## rhombohedral BiFeO3 (space group R3c)
RPBE results
volume of the conventional unit cell (hexagonal axes, Z = 6): 401.7 Å³

## Y₄AlN₅ (space group C2/m)
PBE results
conventional cell volume: 272.7 Å³
number of formula units Z: 2

## Zr3Mo7S18 (space group Cm)
r²SCAN results
cell volume: 1068 Å³
number of atoms in the cell: 56
volume per atom: 19.07 Å³

## MoTiSiC₃ (space group P3m1)
HSE06 results
unit cell volume: 71.53 Å³
number of formula units Z: 1

## ordered RbAuSe₀.₅Te₀.₂₅S₀.₂₅ (space group Imm2)
PBEsol results
unit-cell volume (24 atoms): 782.1 Å³

## YNi₂Zn₄ (space group I4/mmm)
SevenNet-l3i5 (machine-learned potential) results
unit cell volume: 209.5 Å³
number of formula units Z: 2
volume per atom: 14.96 Å³

## TiSi2GeO8 (space group P-1)
PBEsol results
cell volume (Z = 1): 106.2 Å³

## ordered Cd₀.₅Zn₀.₅Se (space group P4̄m2)
PET-OMAD-S (machine-learned potential) results
unit-cell volume: 100.5 Å³
number of atoms in the cell: 4

## BaCu₂Si₂ (space group P4/nmm)
r²SCAN results
unit cell volume: 194.1 Å³
number of atoms in the cell: 10
volume per atom: 19.41 Å³

## ScAgCuIn (space group F4̄3m)
SCAN results
volume of the conventional unit cell (Z = 4): 279.0 Å³

## TiV₂B₆ (space group R3̄m)
PET-OMAD-S (machine-learned potential) results
cell volume V (hexagonal axes, Z = 3): 212.9 Å³
volume per atom: 7.884 Å³

## Ca₄SnGeP₄ (space group Cm)
r²SCAN results
conventional cell volume: 470.5 Å³
number of formula units Z: 2

## BaMn2Sn2 (space group I4/mmm)
r²SCAN results
unit cell volume: 265.8 Å³
number of formula units Z: 2
volume per atom: 26.58 Å³

## Hf₄NbCrN₆ (space group Amm2)
PET-OMat-S (machine-learned potential) results
unit cell volume: 270.2 Å³
number of formula units Z: 2

## tetragonal LaOF
r²SCAN results
conventional cell volume: 95.54 Å³
number of atoms in the cell: 6

## 1T-NbTe₂ (space group P3̄m1)
PBEsol results
unit-cell volume: 76.17 Å³
number of formula units Z: 1